DFT results

BiSbAs2 (P3m1) | r2SCAN+rVV10 | magnetic moment per formula unit 0.00 μB
Zn2Ni3F15 (#1) | r2SCAN+U (remark: the magnetic order is undecided) | net magnetic moment 1.0 μB per formula unit
LiIrSn2 (#63) | r²SCAN | M_tot per f.u. 0.00 μB
Fe2O3 (#5) | r2SCAN+U | total spin moment 0.00 μB/formula unit
TbNbRu2 (P4/mmm) | r²SCAN (remark: 4f moments left out) | total moment μ_tot 0.00 μB per formula unit
VNiB (#62) | r²SCAN | total spin moment 0.00 μB per formula unit
MnMoO3F3 (P1) | r2SCAN+U | net moment per formula unit 0.00 μB
U3BC3 (#129) | GGA-PBE | magnetic moment per formula unit 1.60 μB
PuZr2N4 (#63) | r²SCAN | total spin moment 0.00 μB/formula unit
Y2CO (#141) | r²SCAN | net magnetic moment 0.00 μB per formula unit
Mn2Re2O7 (#141) | PBE+U | magnetic moment 0.01 μB/formula unit
Cu3Au-type ScPt3 | r2SCAN+rVV10 | M_tot per f.u. 0.00 μB
Ta2VSnSe8 (#156) | r2SCAN+rVV10 (remark: another spin order may be lower) | total magnetic moment 1.15 μB per formula unit
Cd6Te5S (#113) | r2SCAN+rVV10 | magnetic moment per formula unit 0.00 μB
AgAl (P-6m2) | r²SCAN | net moment 0.00 μB/formula unit
monoclinic Tm2O3 | r²SCAN (remark: 4f moments left out) | total magnetic moment 0.00 μB per formula unit
MoReO6 (#129) | r2SCAN+U | net moment 0.00 μB/formula unit
In20Sn3N24 (#157) | r²SCAN | total magnetic moment 0.00 μB/formula unit
BaFe2V2O9 (#36) | r²SCAN | magnetic moment per formula unit 0.00 μB
Heusler VCo2Sn | LDA (VWN) | total spin moment 2.56 μB/formula unit
Cs2Rb3Fe3O6 (#122) | r²SCAN (remark: another spin order may be lower) | total magnetic moment per formula unit 3.00 μB
OsBe2B2 (#205) | GGA-PBE | net moment per formula unit 0.00 μB
BaPtTe (#194) | GGA-PBE | net moment 0.00 μB/formula unit
NbNi4 (R-3m) | GGA-PBEsol (remark: another spin order may be lower) | total spin moment 1.74 μB/formula unit
Ti4Fe3Ir (#123) | PBEsol+SOC | magnetic moment 0.67 μB per formula unit
Ta3Cr3C4 (#156) | DFT-LDA (remark: another spin order may be lower) | total magnetic moment per formula unit 1.46 μB
Lu2B2N (R-3m) | r²SCAN | magnetic moment 0.00 μB per formula unit
Ni4Cu7Zn (#173) | r²SCAN (remark: the magnetic order is undecided) | net moment 1.13 μB/formula unit
Na3VSe4 (R3c) | r2SCAN+rVV10 | total spin moment 0.00 μB per formula unit
Heusler Ni2MnIn | revPBE | magnetic moment 4.15 μB per formula unit
Ba2HfZrO6 (Fm-3m) | r²SCAN | magnetic moment 0.00 μB/formula unit
YInN2 (Pna21) | HSE | total magnetic moment 0.00 μB/formula unit